DFT results

TiHfAs2 (P-3m1, No. 164) | r2SCAN | E_hull: 4 meV/atom | E_coh: 5.30 eV/atom | total DOS at the Fermi energy: 0.38 per eV per atom | bare Sommerfeld coefficient: 3.56 mJ/(mol K²) | D_calc: 8.42 g/cc | ΔH_f (incl. SOC): -1.102 eV/atom
Co3Sn2 intermetallic | r2SCAN | ΔV/V on formation from the elements: -12.1 % | heat of formation (ΔH_form): 13.95 kJ/mol | energy with respect to the most stable combination of other phases: 18.5 kJ/mol
CuLiO2 (C2/m, No. 12) | r2SCAN+U, harmonic, at constant volume | harmonic isochoric heat capacity at 298 K from r2SCAN with a Hubbard U correction: 75.2 J/(mol K)
Cu4Ni3 (I4/mmm, No. 139) | r2SCAN | E_hull: 33 meV/atom | E_coh: 4.19 eV/atom | total DOS at the Fermi energy: 0.65 per eV per atom | bare Sommerfeld coefficient: 10.64 mJ/(mol K²) | D_calc: 9.29 g/cc
L10 PtCo, +1% uniaxial strain along [001], other dimensions held | PBEsol+DMFT | linear specific heat coefficient γ: 38.94 mJ/(mol K²)
LaRhGa2 (P21/m) | r2SCAN | E_hull: 55 meV/atom | E_coh: 4.58 eV/atom | total DOS at the Fermi energy: 0.51 per eV per atom | bare Sommerfeld coefficient: 4.84 mJ/(mol K²) | D_calc: 7.88 g/cc
MoNbN (P4/nmm, No. 129) | r2SCAN | E_hull: 0.0 meV/atom | E_coh: 6.51 eV/atom | total DOS at the Fermi energy: 0.27 per eV per atom | bare Sommerfeld coefficient: 1.92 mJ/(mol K²) | D_calc: 9.05 g/cc
MnSi(BO3)2 (R-3) | r2SCAN+U | S_vib(50 K): 3 J/(mol K) | S_vib(100 K): 18 J/(mol K) | S_vib(200 K): 64 J/(mol K) | S_vib(298 K): 112 J/(mol K) | S_vib(600 K): 236 J/(mol K) | S_vib(1000 K): 348 J/(mol K)